First-principles data

r²SCAN+rVV10 gives chalcopyrite AgInTe2 a net magnetic moment of 0.0 μB per atom.

r2SCAN gives tetragonal Mg2Pt5Cu (space group I4/mmm) a mean Bader charge (Mg) of 1.65 e, a mean Bader charge (Pt) of -0.69 e and a mean Bader charge (Cu) of 0.15 e.

SCAN0 gives NaClF (space group I4/mmm) (+1.6% biaxial strain in the (110) plane) a computed band gap of 4.6 eV.

r2SCAN predicts that Ag2Mg3F8 (space group C2/m) has a hole mass (at 13° from a) of 13 m_e, a hole mass (at 13° from the normal to the ab plane) of 23 m_e and a hole mass (along b) of 41 m_e.

r2SCAN predicts that monoclinic Mg2Ga5 (space group C2/m) has an interband ε2 (3 eV) of 7.7 and an interband ε2 (5 eV) of 1.5.

PBEsol gives Mg3TaRh4 (space group R-3m) a lowest optical phonon at the zone centre (negative if imaginary) of 111.1 cm⁻¹, a resistivity from phonons at 300 K (in the basal plane) of 8.853 μΩ cm, a resistivity from phonons at 300 K (along c) of 11.80 μΩ cm, an electron-phonon coupling constant λ of 0.117 and an electrons' mean free path at 300 K of 21.52 nm.

r2SCAN gives inverse spinel Mg2SnO4 (space group Imma) an electron density of states mass of 0.33 m_e, an effective density of conduction states at 300 K of 4.8e+18 per cm³, a distance to the next conduction band of 2.38 eV, a hole mass of 3.1 m_e, a hole density of states mass of 16 m_e and an effective density of valence states at 300 K of 1.6e+21 per cm³.

HISS+SOC predicts that orthorhombic InAl3P2SbAs (space group Amm2) has a computed band gap of 0.8 eV.

dielectric-dependent PBE0 gives monolayer tungsten diselenide with an amorphous Nd0.5Zn0.5O0.91N0.23 overlayer (remark: a learned potential made the glass; this method failed its lab check; 4f levels left out) a computed insulator gap of 3.136 eV.

r²SCAN+rVV10 gives orthorhombic BaZrSe3 (space group Pnma) an electron mass (along b) of 0.38 m_e, an electron mass (along a) of 1.2 m_e and an electron mass (along c) of 1.6 m_e.

PBEsol+DMFT gives the (100) orthorhombic InMnF3 surface (space group Ama2) (film 8.1 angstroms in thickness) (remark: not the ground state) a largest lasting moment of a d shell in the paramagnet of 4.912 μB and a largest instantaneous moment of a d shell of 4.920 μB.

HSEsol+SOC gives trigonal HfW3C2As2 (space group P3m1) (at the lattice parameters of HfTa3C2As2) a density of states within about 0.2 eV of the Fermi level of 0.394 states/eV per atom.